Computed values

Calculations on SrCuSbS$_{3}$ (P2$_{1}$/m) with r2SCAN shifted to the HSE06 gap yield a refractive index at 589 nm (at 27° from a) of 3.04, a refractive index at 589 nm (along b) of 3.24 and a refractive index at 589 nm (at 40° from c) of 3.27.
With r2SCAN + SOC, we obtain for CsSrCrO4 (P21/m) an orbital moments (spins along [0.18 0 1], Cr) of -0.009 μB and an orbital moments (spins along b, Cr) of -0.007 μB.
Calculations on NbTe$_{3}$ (Cmcm) with r2SCAN+rVV10 yield an interband ε2 (3 eV) of 20 and an interband ε2 (5 eV) of 8.4.
With PBEsol+DMFT, we obtain for Na$_{2}$CrSnI$_{6}$ (R3) a largest lasting moment of a d shell in the paramagnet of 4.006 μB and a largest instantaneous moment of a d shell of 4.076 μB.
Calculations on Ca$_{4}$Se$_{3}$Te (I4/mmm) with DFT (PBEsol) yield a lowest optical phonon at the zone centre (negative if imaginary) of 68.79 cm⁻¹, a mean electronic relative permittivity of 6.116, a long-wavelength refractive index (mean over directions) of 2.473 and a birefringence (extraordinary less ordinary index) of -0.001.
With r2SCAN meta-GGA, we obtain for CsNa$_{3}$TiO$_{4}$ (P$\bar{1}$) an electron density of states mass of 0.65 m_e, an effective density of conduction states at 300 K of 1.3e+19 per cm³, a distance to the next conduction band of 0.65 eV, a hole mass of 13 m_e, a hole density of states mass of 10 m_e and an effective density of valence states at 300 K of 8.5e+20 per cm³.
Calculations on La$_{2}$TeI$_{2}$ (R$\bar{3}$m) with r2SCAN+rVV10 yield an elastic constant (C11) of 38.3 GPa, an elastic constant (C12) of 16.9 GPa, an elastic constant (C13) of 15.8 GPa, an elastic constant (C33) of 29.5 GPa, an elastic constant (C44) of 9.7 GPa and an elastic constant (C14) of -5.2 GPa.
Calculations on Y$_{2}$Ti$_{2}$O$_{5}$S$_{2}$ (I4/mmm) with r2SCAN + SOC (remark: The undoped crystal's own electrons and holes change the coefficient by 10 μV/K or more up to 10¹⁸ per cm³ at 900 K, and the second set's often at heavier doping and lower temperature too. Those values hang on the gap, and on giving electrons and holes the same relaxation time. r2SCAN usually makes a gap too narrow. HSE06 gives these bands a gap of 1.91 eV) yield a undoped Seebeck coefficient (a, 600 K) of -163 μV/K, a undoped Seebeck coefficient (a, 900 K) of -172 μV/K, a undoped Seebeck coefficient (c, 600 K) of 1250 μV/K and a undoped Seebeck coefficient (c, 900 K) of 863 μV/K.